| compound | symmetry | case | method | electronic heat capacity coefficient γ [mJ/(mol K²)] |
|---|---|---|---|---|
| Hg1 Mg1 Mo2 N4 | P-3m1 | - | PBEsol+DMFT | 7.648 |
| Pd4AuSn | C2/m | (100) surface, 8.4 Å film | PBEsol+DMFT | 4.974 |